Computed values

Task: estimate the r2SCAN result for LaPd2Ag3 (space group #191) (remark: metallic, and in good metals electrons carry most of the heat).
Answer: electron thermal conductivity ke at 300 K (WF law) 52 W/(m K), Pugh's ductility index (B/G) 2.75, speed of longitudinal sound waves 4.07 km s⁻¹, S-wave velocity VS 2.01 km s⁻¹, mean sound velocity vm 2.26 km s⁻¹, Debye temperature (ΘD) 249 K and minimum lattice thermal conductivity 0.61 W/(m K)